Cu₂FeF₆ in P2₁/c; r2SCAN+U; energy above hull 54 meV/atom; density 4.48 g/cm³
CsYZn₂Cl₈ in R3̄; r2SCAN+rVV10; energy above hull 26 meV/atom; cohesive energy 3.60 eV/atom; density 3.27 g/cm³
KSr₂Cd₂Sb₃ in Pnma; r2SCAN+rVV10; energy above hull 0.0 meV/atom; cohesive energy 2.84 eV/atom; density 5.31 g/cm³; formation energy with spin-orbit coupling -0.860 eV/atom
LaCmV₂O₈ in I4̄m2; r2SCAN; energy above hull 5 meV/atom; cohesive energy 6.54 eV/atom; density 5.79 g/cm³; net moment 7 μB per formula unit; formation energy with spin-orbit coupling -3.217 eV/atom
TiV(PO₄)₂ in P1; r2SCAN+U; energy above hull 10 meV/atom; density 3.26 g/cm³
Sr2TiMoO6 in P21/c; r2SCAN+U; energy above hull 3 meV/atom; density 5.56 g/cm³
wurtzite BAs; r2SCAN; energy above hull 30 meV/atom; cohesive energy 4.62 eV/atom; density 5.21 g/cm³; vs experimental value: BAs (F-43m): density = 5.22 g/cm³
K₂BaHgF₆ in P2₁/c; r2SCAN; energy above hull 69 meV/atom; cohesive energy 3.82 eV/atom; density 4.58 g/cm³; formation energy with spin-orbit coupling -2.866 eV/atom
C₁₀H₉NO in P2₁; r2SCAN+rVV10; energy above hull 208 meV/atom; cohesive energy 5.11 eV/atom; density 1.37 g/cm³
BiBrCl₂ in Cm; r2SCAN+rVV10; energy above hull 23 meV/atom; cohesive energy 2.73 eV/atom; density 4.58 g/cm³; formation energy with spin-orbit coupling -0.964 eV/atom
HgFePuO₆ in P3̄1c; r2SCAN+U; energy above hull 99 meV/atom; density 8.30 g/cm³; formation energy with spin-orbit coupling -1.773 eV/atom
MnGa₂Cl₄ in Pbam; r2SCAN+U+rVV10; energy above hull 104 meV/atom; density 3.14 g/cm³
NaNbO2F2 in P21/c; r2SCAN; energy above hull 0.0 meV/atom; cohesive energy 5.58 eV/atom; density 3.88 g/cm³
BaHI₂ in C2/m; r2SCAN+rVV10; energy above hull 67 meV/atom; cohesive energy 3.37 eV/atom; density 4.21 g/cm³; formation energy with spin-orbit coupling -1.493 eV/atom
K3PaSi2O8 in P-3m1; r2SCAN; energy above hull 39 meV/atom; cohesive energy 5.85 eV/atom; density 3.91 g/cm³; formation energy with spin-orbit coupling -2.933 eV/atom
K₄Hf₅O₁₂ in P3̄m1; r2SCAN; energy above hull 0.0 meV/atom; cohesive energy 6.54 eV/atom; density 6.85 g/cm³; formation energy with spin-orbit coupling -3.234 eV/atom
Sr₃(BO₃)As in P6₃/mmc; r2SCAN; energy above hull 0.0 meV/atom; cohesive energy 5.47 eV/atom; density 4.19 g/cm³
Yb₂Cu(SO₄)₂(TeO₃)₂ in P1̄; r2SCAN+U; energy above hull 0.0 meV/atom; density 5.33 g/cm³
C₆H₁₅Cu₆NS₅ in P1̄; r2SCAN+rVV10; energy above hull 142 meV/atom; cohesive energy 3.94 eV/atom; density 2.84 g/cm³
CaV₂O₆ in C2/m; r2SCAN; energy above hull 0.0 meV/atom; cohesive energy 5.98 eV/atom; density 3.10 g/cm³
Ra₂In₂O₅ in Ima2; r2SCAN; energy above hull 10 meV/atom; cohesive energy 4.66 eV/atom; density 7.90 g/cm³; formation energy with spin-orbit coupling -2.218 eV/atom
(C₈H₁₂N₂)(C₂H₂O₄) in P1̄; r2SCAN+rVV10; energy above hull 154 meV/atom; cohesive energy 4.73 eV/atom; density 1.50 g/cm³
C₄H₅O₃F₃ in C2; r2SCAN+rVV10; energy above hull 190 meV/atom; cohesive energy 4.57 eV/atom; density 1.85 g/cm³
C8H10Br2MnN4O2 in C2/c; r2SCAN+rVV10; energy above hull 198 meV/atom; cohesive energy 4.66 eV/atom; density 2.26 g/cm³
Rb₃AgTe₂ in R3̄c; r2SCAN+rVV10; energy above hull 40 meV/atom; cohesive energy 2.71 eV/atom; density 3.74 g/cm³; formation energy with spin-orbit coupling -0.928 eV/atom
K₃Re₂OBr₁₀ in I422; r2SCAN+rVV10; energy above hull 42 meV/atom; cohesive energy 3.40 eV/atom; density 4.63 g/cm³; formation energy with spin-orbit coupling -1.124 eV/atom
K2PbMnCl6 in C2/m; r2SCAN+U+rVV10; energy above hull 42 meV/atom; density 3.26 g/cm³; formation energy with spin-orbit coupling -1.759 eV/atom
LaYTi₂O₆ in Pmc2₁; r2SCAN+U; energy above hull 12 meV/atom; density 5.73 g/cm³
PbS in P6₃/mmc; r2SCAN+rVV10; energy above hull 68 meV/atom; cohesive energy 3.69 eV/atom; density 7.49 g/cm³; formation energy with spin-orbit coupling -0.486 eV/atom; vs experimental value: PbS (Fm-3m): cohesive energy = 574.2 kJ/mol (standard enthalpy of atomisation at 298 K), formation enthalpy = -0.5095 eV/atom (single crystal, 298.15 K); PbS (cubic, Fm-3m): density = 7.5 g/cm³
NaBiWTeO₈ in I4̄; r2SCAN; energy above hull 36 meV/atom; cohesive energy 4.71 eV/atom; density 6.96 g/cm³; formation energy with spin-orbit coupling -1.622 eV/atom
KMoO₂F₃ in Imma; r2SCAN; energy above hull 0.0 meV/atom; cohesive energy 4.78 eV/atom; density 3.33 g/cm³
HgGa₂Te₃Se in P1; r2SCAN+rVV10; energy above hull 11 meV/atom; cohesive energy 2.83 eV/atom; density 6.28 g/cm³; formation energy with spin-orbit coupling -0.403 eV/atom